First-principles data

DD-RSH-CAM predicts that C vacancy in 24R-SiC (R3m) (site 3a at 0 0 0.24) has a (2+/1+) defect level above the top of the valence band of 1.67 eV, a (2+/1+) defect level below the bottom of the conduction band of 1.17 eV, a (1+/0) defect level above the top of the valence band of 1.87 eV and a (1+/0) defect level below the bottom of the conduction band of 0.97 eV.
DFT-HSE06 gives an O_{i} center in anti-Ruddlesden-Popper Ca4Sb2O (remark: further charges may be stable) a (0/2-) defect level above the top of the valence band of 0.88 eV and a (0/2-) defect level below the bottom of the conduction band of 0.66 eV.
r2SCAN+rVV10 with HSE06 band edges predicts that a Vac_{Re} center in Re6Se7I4 (R3c) (site 18b at 0.16 0.02 0.57) (remark: further charges may be stable) has a (2-/3-) defect level above the top of the valence band of 2.42 eV and a (2-/3-) defect level below the bottom of the conduction band of 0.07 eV.
DD-RSH-CAM predicts that a Tb_{Sr} center in PbFCl-type SrClF (remark: further charges may be stable; 4f levels left out) has a (1+/0) defect level above the top of the valence band of 7.96 eV, a (1+/0) defect level below the bottom of the conduction band of 1.46 eV and a (0/1-) defect level above the top of the valence band of 9.35 eV.
DFT-HSE06 predicts that interstitial H in amorphous Nb2O5 (mean over sites) (remark: this method failed its lab check; a learned potential made the glass; the carrier often lies away from the defect) has a (1+/0) defect level above the top of the valence band of 4.01 eV and a (1+/0) defect level below the bottom of the conduction band of 0.31 eV.
r2SCAN with HSE06 band edges predicts that a Sc_{Mg} center in calcite-type MgCO3 has a (1+/0) defect level above the top of the valence band of 5.65 eV, a (1+/0) defect level below the bottom of the conduction band of 1.52 eV, a (0/1-) defect level above the top of the valence band of 5.77 eV, a (0/1-) defect level below the bottom of the conduction band of 1.40 eV and a (1-/2-) defect level above the top of the valence band of 6.90 eV.
DFT-r2SCAN gives the Mg_{Ga}-Zn_{Ga} complex in β-Ga2O3 (C2/m) a (0/1-) defect level above the top of the valence band of 0.34 eV and a (1-/2-) defect level above the top of the valence band of 0.91 eV.
DFT-HSE06 predicts that a Tb_{Sr} center in ordered Ba0.25Sr0.75O (Cmmm) (site 2b at 0.5 0 0) (remark: 4f levels left out) has a (1+/0) defect level above the top of the valence band of 4.16 eV and a (1+/0) defect level below the bottom of the conduction band of 0.01 eV.
DFT-HSE06 gives a N_{Se} center in As2Se3 (P-1) (site 2i at 0.32 0.78 0.89) (remark: further charges may be stable) a (1+/0) defect level above the top of the valence band of 0.01 eV, a (1+/0) defect level below the bottom of the conduction band of 1.89 eV, a (0/1-) defect level above the top of the valence band of 0.32 eV and a (0/1-) defect level below the bottom of the conduction band of 1.58 eV.
r2SCAN+rVV10 with HSE06 band edges gives a Si_{Al} center in CuAu-ordered In0.5Al0.5As a (1+/0) defect level above the top of the valence band of 1.52 eV and a (1+/0) defect level below the bottom of the conduction band of 0.01 eV.
DFT-HSE06 gives P on C's site next to interstitial C in C (Fd-3m) (remark: P_C–C_i(+1) is lower with its parts further apart) a (2+/1+) defect level above the top of the valence band of 0.04 eV and a (2+/1+) defect level below the bottom of the conduction band of 5.26 eV.
DD-RSH-CAM gives a Vac_{Se} center in ordered Mg0.75Zn0.25Se (P-43m) (remark: further charges may be stable) a (2+/0) defect level above the top of the valence band of 2.49 eV, a (2+/0) defect level below the bottom of the conduction band of 1.63 eV, a (0/1-) defect level above the top of the valence band of 3.91 eV and a (0/1-) defect level below the bottom of the conduction band of 0.21 eV.
r2SCAN+rVV10 with HSE06 band edges predicts that a H_{i} center in Ag2InAlTe4 (I-4) has a (1+/1-) defect level above the top of the valence band of 0.77 eV and a (1+/1-) defect level below the bottom of the conduction band of 0.75 eV.
r2SCAN with HSE06 band edges predicts that N on Al's site in Al7BN8 (Cm) (site 4b at 0.26 0.25 0.51) (remark: further charges may be stable) has a (2+/1+) defect level above the top of the valence band of 1.91 eV, a (2+/1+) defect level below the bottom of the conduction band of 3.17 eV, a (1+/0) defect level above the top of the valence band of 2.53 eV, a (1+/0) defect level below the bottom of the conduction band of 2.56 eV, a (0/1-) defect level above the top of the valence band of 2.75 eV and a (0/1-) defect level below the bottom of the conduction band of 2.34 eV.
DFT-r2SCAN predicts that the C_{S}-Mo_{W} complex in tungstenite (WS2) (P63/mmc) has a (0/1-) defect level above the top of the valence band of 0.35 eV and a (1-/2-) defect level above the top of the valence band of 1.16 eV.
DD-RSH-CAM gives S vacancy in CdZnS2 (Pna21) (site 4a at 0.1 0.14 0.61) (remark: further charges may be stable) a (2+/0) defect level above the top of the valence band of 1.83 eV and a (2+/0) defect level below the bottom of the conduction band of 1.49 eV.
r2SCAN with HSE06 band edges gives Sn on Bi's site in Ba2BiSbO6 (R-3) a (1+/1-) defect level above the top of the valence band of 2.24 eV and a (1+/1-) defect level below the bottom of the conduction band of 0.63 eV.
DD-RSH-CAM gives S on As's site in Sr3SnAs4 (Pnma) (site 4c at 0.18 0.25 0.79) (remark: further charges may be stable) a (1+/0) defect level above the top of the valence band of 1.17 eV and a (1+/0) defect level below the bottom of the conduction band of 0.01 eV.
r2SCAN+rVV10 with HSE06 band edges gives interstitial S in La3SbS6 (Cmc21) (remark: further charges may be stable) a (0/2-) defect level above the top of the valence band of 1.05 eV and a (0/2-) defect level below the bottom of the conduction band of 0.93 eV.
DD-RSH-CAM gives Si on Zr's site in monoclinic ZrO2 (P21/c) (remark: further charges may be stable) a (1-/2-) defect level above the top of the valence band of 5.55 eV and a (1-/2-) defect level below the bottom of the conduction band of 0.73 eV.
r2SCAN+rVV10 with HSE06 band edges gives Al on Sn's site in Sn(IO3)4 (P-1) a (0/1-) defect level above the top of the valence band of 0.85 eV and a (0/1-) defect level below the bottom of the conduction band of 3.36 eV.
r2SCAN with HSE06 band edges predicts that a Vac_{B} center in Ca3BN3 (P4/mmm) has a (2-/3-) defect level above the top of the valence band of 1.16 eV and a (2-/3-) defect level below the bottom of the conduction band of 0.17 eV.
r2SCAN+rVV10 with HSE06 band edges predicts that a Vac_{N} center in P2N6H10S (P21/c) (site 4e at 0.17 0.62 0.68) (remark: further charges may be stable) has a (0/1-) defect level above the top of the valence band of 3.08 eV and a (0/1-) defect level below the bottom of the conduction band of 2.57 eV.
PBE0 gives a Ge_{La} center in hexagonal La2O3 a (1+/1-) defect level above the top of the valence band of 3.78 eV and a (1-/3-) defect level above the top of the valence band of 4.89 eV.